DFT results

| formula | space group | functional | states at the Fermi level per eV per atom of its element (Zr 4d) | states at the Fermi level per eV per atom of its element (Ir 5d) | states at the Fermi level per eV per atom of its element (Pd 4d) |
|---|---|---|---|---|---|
| PdIrZr₆ | I4/mmm | r²SCAN | 0.86 | 0.45 | 0.28 |